Calculated properties

wurtzite cadmium sulfide in P63mc, no. 186
functional: PET-OMAD-S (machine-learned potential)
conventional cell volume (4 atoms): 99.01 Å³

rhombohedral thallium hexafluoroarsenate in R-3, no. 148
functional: PBEsol
remark: doubtful: two programs disagree under PBEsol
cell volume (hexagonal axes, 24 atoms): 376.6 Å³
volume per atom: 15.69 Å³